{"compound": "monoclinic Tl2NiMnO6 (thallium nickel manganese oxide)", "space_group": "P21/c, #14", "method": "r2SCAN+U", "electron density-of-states effective mass [m₀]": 0.20, "hole density-of-states effective mass [m₀]": 1.33, "minimum interband spacing to the next-higher band over near-edge electron states [eV]": 0.85, "effective electron mass mn* in the direction of lowest mass [m₀]": 0.30, "electron effective mass in the heaviest direction [m₀]": 0.31, "splitting between the spin-up and spin-down conduction band minima [eV]": 0.05}
{"compound": "tetragonal ordered Mg0.6Hg0.4Se", "space_group": "I-4m2, #119", "method": "a calculation of effective masses (r2SCAN on HSE06's structure, without spin-orbit coupling)", "electron density-of-states effective mass [m₀]": 0.16, "hole density-of-states effective mass [m₀]": 2.72, "average hole effective mass [m₀]": 0.89, "minimum interband spacing to the next-higher band over near-edge electron states [eV]": 1.94, "effective electron mass mn* in the direction of lowest mass [m₀]": 0.15, "electron effective mass in the heaviest direction [m₀]": 0.21}
{"compound": "tetragonal F2H4MgSr2", "space_group": "I4/mmm, #139", "method": "r²SCAN", "electron density-of-states effective mass [m₀]": 1.44, "hole density-of-states effective mass [m₀]": 0.92, "minimum interband spacing to the next-higher band over near-edge electron states [eV]": 1.32, "effective electron mass mn* in the direction of lowest mass [m₀]": 0.34, "splitting between the spin-up and spin-down conduction band minima [eV]": 0.00, "splitting between the lowest and next conduction bands at the conduction band minimum [eV]": 1.35}